Rb3CuCd2F9 [C2/m] was studied in DFT-r2SCAN, where its b-axis hole effective mass equals 1.6 m_0 and its m*h (19° off [10−1]) equals 3.9 m_0.